DFT results

Q: What does MACE-MPA-0 (machine-learned potential) give for GaAl2AsSb2 (Imm2)?
A: The volume of the unit cell (Z = 2) is 331.9 Å³.

Q: What does DFT-HSE06 give for Hf2AuAl (I4/mmm)?
A: The volume of the unit cell is 149.8 Å³ and the number of atoms in the cell is 8.